DFT results

cesium silver telluride (CsAg3Te2) [P-3m1] was studied in PET-MAD, harmonic (on a structure that the potential relaxed and DFT didn't), where its MLIP-predicted lowest ω_opt(Γ) (< 0 if imaginary) equals 20 1/cm, its highest Γ-point phonon frequency without LO-TO splitting (machine-learning potential) equals 113 1/cm, its lowest vibrational wavenumber among modes that double the unit cell (machine-learned force field, negative when imaginary) equals -30 1/cm, its largest imaginary phonon frequency from a machine-learning potential (given as negative, 0 if none) equals -30 1/cm and its MLIP maximum phonon frequency equals 131 1/cm.
Within a learned potential, harmonic, on a structure that the potential relaxed and DFT didn't, MgRhGe [Pnma] (element: Ge) is found to have a MLIP-predicted lowest ω_opt(Γ) (< 0 if imaginary) of 78 1/cm, a highest Γ-point phonon frequency without LO-TO splitting (machine-learning potential) of 283 1/cm, a lowest vibrational wavenumber among modes that double the unit cell (machine-learned force field, negative when imaginary) of 48 1/cm, a largest imaginary phonon frequency from a machine-learning potential (given as negative, 0 if none) of 0 1/cm, a MLIP maximum phonon frequency of 299 1/cm and a first moment of the normalised phonon DOS from a machine-learned potential of 182 1/cm.